Computed values

| crystal | symmetry | method | result |
|---|---|---|---|
| triclinic LuMoO4Cl | P-1, No. 2 | r²SCAN | shear modulus 28.5 GPa; Young's modulus 75.9 GPa; Poisson ratio 0.33; density 5.26 g/cm³; hydrostatic bulk modulus 71.7 GPa; universal anisotropy index 1.9 |
| Hf2TaC3 | Pnma | r²SCAN | shear modulus 218 GPa; Young's modulus 519 GPa; Poisson ratio 0.19; density 13.3 g/cm³; hydrostatic bulk modulus 278 GPa; universal anisotropy index 0.03 |
| La2YMg9 | R-3m | r²SCAN | shear modulus 18.5 GPa; Young's modulus 47.9 GPa; Poisson ratio 0.29; density 3.03 g/cm³; hydrostatic bulk modulus 38.9 GPa; universal anisotropy index 0.39 |
| hexagonal La7Ni3 | P63mc, No. 186 | r²SCAN | shear modulus 5.9 GPa; Young's modulus 16.8 GPa; Poisson ratio 0.43; density 6.71 g/cm³; hydrostatic bulk modulus 41.5 GPa; universal anisotropy index 4.8 |
| monoclinic Cu4Ti3O8 | P2/c, No. 13 | r²SCAN | shear modulus 39 GPa; Young's modulus 104 GPa |
| Ca2Pt4Ga3Sn | P-4m2 | r²SCAN | shear modulus 30.0 GPa; Young's modulus 82.8 GPa; Poisson ratio 0.38; density 10.2 g/cm³; hydrostatic bulk modulus 113 GPa; universal anisotropy index 0.63 |
| hexagonal YSc5 | P-62m, No. 189 | r²SCAN | shear modulus 33.8 GPa; Young's modulus 83.8 GPa; Poisson ratio 0.24; density 3.30 g/cm³; hydrostatic bulk modulus 53.3 GPa; universal anisotropy index 0.17 |
| tetragonal Sc3Mg2Cu | P4/mmm, No. 123 | r²SCAN | shear modulus 30.7 GPa; Young's modulus 78.5 GPa; Poisson ratio 0.28; density 3.20 g/cm³; hydrostatic bulk modulus 57.7 GPa; universal anisotropy index 2.9 |